orthorhombic LiB$_{6}$ (space group Cmmm) by r2SCAN -> total spin moment 0.00 μB/formula unit
LaH (space group Fm-3m) by PBEsol -> total spin moment 0.00 μB/formula unit
Pb2FeVO6 (space group Amm2) by r2SCAN+U -> total spin moment 0.00 μB/formula unit
tetragonal NiPd$_{4}$Pt$_{4}$ (space group I4/mmm) by r2SCAN -> total spin moment 4.31 μB/formula unit
trigonal CaMgZn$_{4}$Al$_{4}$Ge$_{4}$ (space group P3m1) by r2SCAN -> total spin moment 0.00 μB/formula unit
Al2MnAg (space group P4/mmm) by PBE (remark: other calculations of this phase find no net moment) -> total spin moment 2.01 μB/formula unit
rhombohedral Mn$_{4}$Co$_{3}$ (space group R$\bar{3}$) by r2SCAN -> total spin moment 13.08 μB/formula unit
low-temperature phase MnBi by r2SCAN -> total spin moment 3.96 μB/formula unit
Co6IrNi (space group P-6m2) by PBEsol (remark: another spin order may be lower) -> total spin moment 10.43 μB/formula unit
orthorhombic CuS (space group Cmcm) by r2SCAN+rVV10 -> total spin moment 0.00 μB/formula unit
trigonal Y$_{2}$ScN$_{3}$ (space group P$\bar{3}$m1) by r2SCANh -> total spin moment 0.00 μB/formula unit
rhombohedral ScNbN$_{2}$ (space group R$\bar{3}$m) by PBE -> total spin moment 0.00 μB/formula unit
MoBO4 (space group I-4, No. 82) by OFR2 (remark: another spin order may be lower) -> total spin moment 1.00 μB/formula unit
orthorhombic MoSnO$_{4}$ (space group Cmmm) by r2SCAN -> total spin moment 0.00 μB/formula unit
trigonal K$_{3}$(BH$_{4}$)$_{2}$Cl (space group P$\bar{3}$m1) by r2SCAN+rVV10 -> total spin moment 0.00 μB/formula unit
orthorhombic K$_{2}$CrSe$_{2}$ (space group Cmcm) by PBE -> total spin moment 0.00 μB/formula unit
tetragonal Hf$_{2}$Pd$_{2}$InSb (space group I$\bar{4}$2d) by PBE -> total spin moment 0.00 μB/formula unit
orthorhombic Cu$_{2}$ZnSiS$_{4}$ (space group Pmn2$_{1}$) by PBEsol -> total spin moment 0.00 μB/formula unit
trigonal CrFeTe$_{2}$ (space group P$\bar{3}$m1) by PBEsol (remark: another spin order may be lower) -> total spin moment 4.02 μB/formula unit
monoclinic Zr$_{2}$VS$_{4}$Te$_{2}$ (space group Cm) by BEEF-vdW (remark: another spin order may be lower) -> total spin moment 1.25 μB/formula unit
rhombohedral NiAuAg$_{2}$ (space group R3m) by AM05 -> total spin moment 0.27 μB/formula unit
rhombohedral Pb$_{2}$AsO$_{3}$Cl (space group R3) by HSE06+D3 -> total spin moment 0.00 μB/formula unit
orthorhombic CuGeSe$_{2}$Br (space group Pmn2$_{1}$) by r2SCAN+D4 -> total spin moment 0.00 μB/formula unit
orthorhombic Ti$_{4}$GaN$_{2}$ (space group Cmcm) by r2SCAN -> total spin moment 0.00 μB/formula unit